Simulation summary

When triclinic SrFe(SeO4)2 [#2] is calculated with r2SCAN+U, the magnetic polarization J is 0.30 T.

When K5Li2EuF10 [Pnma] is calculated with r2SCAN, the magnetic polarization J is 0.26 T.

When hexagonal Ce3AlTiS7 [#173] is calculated with r2SCAN, the magnetic polarization J is 0.21 T.

We ran r2SCAN+U on rhombohedral Ta3W(PO4)6 [#146] and found that its magnetic polarization J is 0.072 T.

We ran r2SCAN on cubic Bi12NiO20 [#197] and found that its magnetic polarization J is 0.088 T and its spin polarisation at the Fermi level is -100 %.

When tetragonal BaMgRhGa2 [#123] is calculated with r2SCAN, the magnetic polarization J is 0.049 T and the spin polarisation at the Fermi level is -24 %.

When Y3MgIn [Cmcm] is calculated with r2SCAN, the magnetic polarization J is 0.10 T and the spin polarisation at the Fermi level is 3 %.

When MnIr5 [Cmmm] is calculated with r2SCAN, the magnetic polarization J is 0.29 T and the spin polarisation at the Fermi level is 20 %.

When monoclinic Sr2CaPuO6 [#14] is calculated with r2SCAN, the magnetic polarization J is 0.16 T.

When CuNiCoSe4 [Imma] is calculated with r2SCAN, the magnetic polarization J is 0.026 T and the spin polarisation at the Fermi level is 34 %.

We ran r2SCAN on orthorhombic V4Mn3Ga [#47] and found that its magnetic polarization J is 0.11 T and its spin polarisation at the Fermi level is 28 %.

When Nb2NiZn3 [P63/mmc] is calculated with r2SCAN, the magnetic polarization J is 0.15 T and the spin polarisation at the Fermi level is -26 %.

When NaNpSn2Cl8 [P-1] is calculated with r2SCAN+rVV10, the magnetic polarization J is 0.13 T.

We ran r2SCAN on Ni8Pt6Ga [P-1] and found that its magnetic polarization J is 0.47 T and its spin polarisation at the Fermi level is -61 %.

We ran r2SCAN+rVV10 on tetragonal Y4Sb2Te [#122] and found that its magnetic polarization J is 0.089 T and its spin polarisation at the Fermi level is -24 %.

We ran r2SCAN on CaFe2Ti2(PO4)6 [R3] and found that its magnetic polarization J is 0.22 T.

We ran r2SCAN on monoclinic Ca3Cu3(PO4)4 [#14] and found that its magnetic polarization J is 0.037 T.

When orthorhombic Mn3C [#62] is calculated with r2SCAN, the magnetic polarization J is 0.73 T and the spin polarisation at the Fermi level is -18 %.

We ran r2SCAN on hexagonal MnPt3 [#194] and found that its magnetic polarization J is 0.85 T and its spin polarisation at the Fermi level is 19 %. Experimentally, MnPt3 (Cu3Au (L1_2) type, Pm-3m) has a saturation magnetisation of 0.804 T (80 K).

When triclinic CsWH2F8 [#2] is calculated with r2SCAN+U, the magnetic polarization J is 0.058 T.

We ran r2SCAN on Ti6MoFe5 [Cmmm] and found that its magnetic polarization J is 0.19 T and its spin polarisation at the Fermi level is -36 %.

We ran r2SCAN on monoclinic Rb2KYbF6 [#14] and found that its magnetic polarization J is 0.060 T.

We ran r2SCAN+rVV10 on monoclinic Na3ThTi2Te6 [#12] and found that its magnetic polarization J is 0.10 T.

When trigonal NiIrTeO6 [#163] is calculated with r2SCAN+U, the magnetic polarization J is 0.12 T and the spin polarisation at the Fermi level is -100 %.

When trigonal Gd2NBr2 [#164] is calculated with r2SCAN+rVV10, the magnetic polarization J is 1.48 T and the spin polarisation at the Fermi level is -23 %.

When Ni2PtUO8 [Cmmm] is calculated with r2SCAN+U, the magnetic polarization J is 0.34 T and the spin polarisation at the Fermi level is 100 %.

We ran r2SCAN on Co3Ni [P4/mmm] and found that its magnetic polarization J is 1.71 T and its spin polarisation at the Fermi level is -65 %.

When Ca2PuBr6 [R-3] is calculated with r2SCAN+rVV10, the magnetic polarization J is 0.22 T.

When monoclinic Rb2NiCl7 [#15] is calculated with r2SCAN+U+rVV10, the magnetic polarization J is 0.042 T.

When rhombohedral HgUBr3 [#148] is calculated with r2SCAN+rVV10, the magnetic polarization J is 0.19 T.

We ran r2SCAN+U on monoclinic Na2NpPuCl8 [#10] and found that its magnetic polarization J is 0.033 T.

When orthorhombic CaLa5Mg6 [#65] is calculated with r2SCAN, the magnetic polarization J is 0.012 T and the spin polarisation at the Fermi level is -3 %.